| Compound | Space group | Functional | Theoretical energy band gap [eV] |
|---|---|---|---|
| rhombohedral ZnBeTe2 | No. 160 | HSE06 | 2.6 |